Calculated properties

A lead atom occupying a titanium site in melt-quenched amorphous titanium-oxygen (33.3 at.% Ti and 66.7 at.% O) (mean across sites) was studied in hybrid DFT (HSE06) (remark: this method failed its lab check; a learned potential made the glass), where its effective correlation energy U for charge state -1 equals -1.23 eV.